First-principles data

[r2SCAN+rVV10] amorphous Hf56Si27Al17 oxynitride with 6% N (remark: a learned potential made the glass): harmonic heat capacity (500 K) = 0.428 J/(g K), harmonic heat capacity (600 K) = 0.448 J/(g K)
[r2SCAN+rVV10] Nb₂O₅–SiO₂–GeO₂ glass (24.2 mol% Nb₂O₅, 46 mol% SiO₂, 29.8 mol% GeO₂) (remark: a learned potential made the glass; the cells have voids): harmonic heat capacity (500 K) = 0.674 J/(g K), harmonic heat capacity (600 K) = 0.707 J/(g K)
[r2SCAN+rVV10] B₂O₃–BaO–SiO₂ glass (49.3 mol% B₂O₃, 25.4 mol% BaO, 25.4 mol% SiO₂) (remark: a learned potential made the glass): harmonic heat capacity (500 K) = 0.791 J/(g K), harmonic heat capacity (600 K) = 0.850 J/(g K)
[r2SCAN+rVV10] Si₀.₇₆B₀.₂₄O₀.₅₅N₀.₈₉ glass (remark: a learned potential made the glass): harmonic heat capacity (500 K) = 1.01 J/(g K), harmonic heat capacity (600 K) = 1.09 J/(g K)
[r2SCAN+rVV10] amorphous Si79Ca21 oxynitride with 18% N (remark: a learned potential made the glass): harmonic heat capacity (100 K) = 0.261 J/(g K), harmonic heat capacity (150 K) = 0.409 J/(g K), harmonic heat capacity (200 K) = 0.533 J/(g K), harmonic heat capacity (250 K) = 0.636 J/(g K), harmonic heat capacity (300 K) = 0.722 J/(g K), harmonic heat capacity (400 K) = 0.851 J/(g K)
[r2SCAN+rVV10] SiO₂–MgO glass (57 mol% SiO₂, 43 mol% MgO) (remark: a learned potential made the glass): harmonic heat capacity (100 K) = 0.276 J/(g K), harmonic heat capacity (150 K) = 0.449 J/(g K), harmonic heat capacity (200 K) = 0.591 J/(g K), harmonic heat capacity (250 K) = 0.705 J/(g K), harmonic heat capacity (300 K) = 0.796 J/(g K), harmonic heat capacity (400 K) = 0.929 J/(g K)
[r2SCAN+rVV10] S₄₄Si₂₄Ge₁₆Se₁₆ glass (remark: a learned potential made the glass): harmonic heat capacity (500 K) = 0.521 J/(g K), harmonic heat capacity (600 K) = 0.530 J/(g K)
[r2SCAN+rVV10] S₇₄As₂₆ glass (remark: a learned potential made the glass): harmonic heat capacity (100 K) = 0.315 J/(g K), harmonic heat capacity (150 K) = 0.403 J/(g K), harmonic heat capacity (200 K) = 0.459 J/(g K), harmonic heat capacity (250 K) = 0.493 J/(g K), harmonic heat capacity (300 K) = 0.515 J/(g K), harmonic heat capacity (400 K) = 0.540 J/(g K)
[r2SCAN+rVV10] SnO₂-ZnO-In₂O₃ glass (25.4 mol% ZnO and 10.5 mol% In₂O₃, balance SnO₂) (remark: a learned potential made the glass): harmonic heat capacity (100 K) = 0.169 J/(g K), harmonic heat capacity (150 K) = 0.248 J/(g K), harmonic heat capacity (200 K) = 0.309 J/(g K), harmonic heat capacity (250 K) = 0.355 J/(g K), harmonic heat capacity (300 K) = 0.388 J/(g K), harmonic heat capacity (400 K) = 0.430 J/(g K)
[r2SCAN+rVV10] Ge₄₄Se₃₆Sb₂₀ glass (remark: a learned potential made the glass): harmonic heat capacity (100 K) = 0.207 J/(g K), harmonic heat capacity (150 K) = 0.246 J/(g K), harmonic heat capacity (200 K) = 0.265 J/(g K), harmonic heat capacity (250 K) = 0.275 J/(g K), harmonic heat capacity (300 K) = 0.280 J/(g K), harmonic heat capacity (400 K) = 0.286 J/(g K)
[r2SCAN+rVV10] S₆₁Ge₃₉ glass (remark: a learned potential made the glass): harmonic heat capacity (500 K) = 0.499 J/(g K), harmonic heat capacity (600 K) = 0.506 J/(g K)
[r2SCAN+rVV10] GeO₂–ZnO–Al₂O₃ glass (52.6 mol% GeO₂, 42.1 mol% ZnO, 5.3 mol% Al₂O₃) (remark: a learned potential made the glass): harmonic heat capacity (500 K) = 0.617 J/(g K), harmonic heat capacity (600 K) = 0.641 J/(g K)
[r2SCAN+rVV10] Te₇₂S₁₂Ge₉In₇ glass (remark: a learned potential made the glass): harmonic heat capacity (100 K) = 0.177 J/(g K), harmonic heat capacity (150 K) = 0.199 J/(g K), harmonic heat capacity (200 K) = 0.209 J/(g K), harmonic heat capacity (250 K) = 0.215 J/(g K), harmonic heat capacity (300 K) = 0.218 J/(g K), harmonic heat capacity (400 K) = 0.221 J/(g K)
[r2SCAN] amorphous W50Nb32Ni18 (remark: a learned potential made the glass; some cells are partly ordered): harmonic heat capacity (100 K) = 0.127 J/(g K), harmonic heat capacity (150 K) = 0.156 J/(g K), harmonic heat capacity (200 K) = 0.169 J/(g K), harmonic heat capacity (250 K) = 0.175 J/(g K), harmonic heat capacity (300 K) = 0.179 J/(g K), harmonic heat capacity (400 K) = 0.183 J/(g K)
[r2SCAN+rVV10] SnO₂–WO₃–In₂O₃ glass (78.9 mol% SnO₂, 15.8 mol% WO₃, 5.3 mol% In₂O₃) (remark: a learned potential made the glass): harmonic heat capacity (500 K) = 0.424 J/(g K), harmonic heat capacity (600 K) = 0.439 J/(g K)
[r2SCAN] glassy Fe₆₆B₂₆Ga₈ (remark: a learned potential made the glass): harmonic heat capacity (500 K) = 0.515 J/(g K), harmonic heat capacity (600 K) = 0.525 J/(g K)
[r2SCAN+rVV10] HfO₂–Al₂O₃–ZrO₂ glass (60.6 mol% HfO₂, 14.3 mol% Al₂O₃, 25.1 mol% ZrO₂) (remark: a learned potential made the glass): harmonic heat capacity (500 K) = 0.417 J/(g K), harmonic heat capacity (600 K) = 0.433 J/(g K)
[r2SCAN+rVV10] Se₄₂Ge₃₀Te₂₈ glass (remark: a learned potential made the glass): harmonic heat capacity (100 K) = 0.197 J/(g K), harmonic heat capacity (150 K) = 0.232 J/(g K), harmonic heat capacity (200 K) = 0.248 J/(g K), harmonic heat capacity (250 K) = 0.257 J/(g K), harmonic heat capacity (300 K) = 0.262 J/(g K), harmonic heat capacity (400 K) = 0.268 J/(g K)
[r2SCAN] glassy Mn₃₅Co₃₁B₂₀P₁₄ (remark: a learned potential made the glass): harmonic heat capacity (100 K) = 0.237 J/(g K), harmonic heat capacity (150 K) = 0.343 J/(g K), harmonic heat capacity (200 K) = 0.410 J/(g K), harmonic heat capacity (250 K) = 0.452 J/(g K), harmonic heat capacity (300 K) = 0.480 J/(g K), harmonic heat capacity (400 K) = 0.514 J/(g K)
[r2SCAN+rVV10] In₂O₃–GeO₂–SnO₂–WO₃ glass (37.9 mol% In₂O₃, 29 mol% GeO₂, 19.3 mol% SnO₂, 13.8 mol% WO₃) (remark: a learned potential made the glass): harmonic heat capacity (100 K) = 0.168 J/(g K), harmonic heat capacity (150 K) = 0.242 J/(g K), harmonic heat capacity (200 K) = 0.299 J/(g K), harmonic heat capacity (250 K) = 0.342 J/(g K), harmonic heat capacity (300 K) = 0.374 J/(g K), harmonic heat capacity (400 K) = 0.415 J/(g K)
[r2SCAN+rVV10] Ge₂₅Se₅₀Te₂₅ glass (remark: a learned potential made the glass): harmonic heat capacity (500 K) = 0.273 J/(g K), harmonic heat capacity (600 K) = 0.275 J/(g K)
[r2SCAN+rVV10] PbO–BaO–Bi₂O₃ glass (52.6 mol% PbO, 42.1 mol% BaO, 5.3 mol% Bi₂O₃) (remark: a learned potential made the glass): harmonic heat capacity (100 K) = 0.147 J/(g K), harmonic heat capacity (150 K) = 0.184 J/(g K), harmonic heat capacity (200 K) = 0.207 J/(g K), harmonic heat capacity (250 K) = 0.222 J/(g K), harmonic heat capacity (300 K) = 0.232 J/(g K), harmonic heat capacity (400 K) = 0.243 J/(g K)
[r2SCAN+rVV10] Se₃₇Sb₂₅Te₂₅Ge₁₃ glass (remark: a learned potential made the glass): harmonic heat capacity (500 K) = 0.244 J/(g K), harmonic heat capacity (600 K) = 0.245 J/(g K)
[r2SCAN+rVV10] SiO₂-Al₂O₃ glass (molar ratio 90.1:9.9) (remark: a learned potential made the glass): harmonic heat capacity (500 K) = 0.976 J/(g K), harmonic heat capacity (600 K) = 1.04 J/(g K)